monoclinic Lu₂TcO₅ (C2/m, no. 12)
functional: r2SCAN meta-GGA
maximum local magnetic moment: 1.12 μ_B
magnetisation μ0M: 0.23 T

B3 BeSe, +2.4% uniaxial strain along [110]
functional: DFT (PBEsol)
Voigt–Reuss–Hill shear modulus: 52.73 GPa
Hill-averaged Young's modulus: 128.4 GPa
strain energy: 3.709 meV per atom
uniaxial stress (tension positive): 3.080 GPa
polycrystalline Poisson's ratio ν (Hill average): 0.218